formula & symmetry & theory & result \\
\hline
Zr4RhPd & Cmmm & r²SCAN & average QTAIM charge of Rh -1.75 e; average QTAIM charge of Pd -1.48 e \\
Ca$_3$Rh$_4$Sn$_4$ & I$\bar{4}$3m, #217 & r²SCAN & plasma frequency 2.59 eV; rms band velocity at the Fermi level 3.89 ×10⁵ m/s; resistivity–mean free path product (ρλ) 29.8 ×10⁻¹⁶ Ω m² \\